Formula, Symmetry, System, Method, Result
SrCaLaBiO6, Pc, -, r²SCAN, root-mean-square displacement of Sr along one axis at 298 K 0.089 Å; root-mean-square displacement of Ca along one axis at 298 K 0.074 Å; root-mean-square displacement of La along one axis at 298 K 0.080 Å; root-mean-square displacement of Bi along one axis at 298 K 0.060 Å; root-mean-square displacement of O along one axis at 298 K 0.097 Å
YSc2Au6, Immm, -, r²SCAN, magnetic moment per atom 0.00 μ_B/atom
C9H16BF4FeN5O3, Cc, -, r2SCAN+rVV10, O 2p electron count per atom (filled states) 3.8; VBM-referenced center of mass of the occupied O 2p partial DOS -6.70 eV; N 2p electron count per atom (filled states) 3.0; VBM-referenced center of mass of the occupied N 2p partial DOS -6.41 eV; H 1s electron count per atom (filled states) 0.7; VBM-referenced center of mass of the occupied H 1s partial DOS -4.67 eV
Sr2AuAl, R3m, -, r²SCAN, V/N 36.0 A^3/atom
iridium disulfide (IrS2), Pnma, p-type carriers, HSE06+SOC, "S (900 K, doping 1e+18 cm⁻³) 544 μV/K; S (900 K, doping 1e+19 cm⁻³) 546 μV/K; S (900 K, doping 1e+20 cm⁻³) 351 μV/K; S (900 K, doping 1e+21 cm⁻³) 156 μV/K"
3R delafossite YCuO2, -, "interstitial hydrogen atom (H(i)), growth conditions giving the lowest defect formation energy", r2SCAN with HSE06 band edges, "formation energy (charge +1, Fermi level at VBM) 0.36 eV; formation energy (charge 0, Fermi level at VBM) 1.74 eV; formation energy (charge -1, Fermi level at VBM) 4.03 eV"
ZrNbSi2As2, P4mm, -, GGA-PBEsol, "resistivity–mean free path product in the basal plane 17.64 10⁻¹⁶ Ω m²; ρλ figure of merit for c-axis transport 66.03 10⁻¹⁶ Ω m²; ν (Hill average) 0.227; longitudinal sound velocity vl (polycrystalline) 6.574 km/s; speed of sound (shear waves, polycrystal) 3.909 km/s; Debye temperature (elastic) 504.1 K"
SrFeRuAs2, I-4m2, -, r²SCAN, d(log moment)/d(log volume) 0.48; hydrostatic bulk modulus 77.4 GPa